DFT results

formula; space group; functional; D_calc [g/cm³]; experimental value
MnMoO4; C2/c; r2SCAN+U; 4.16; MnMoO4 (C2/m): density = 4.05 g/cm³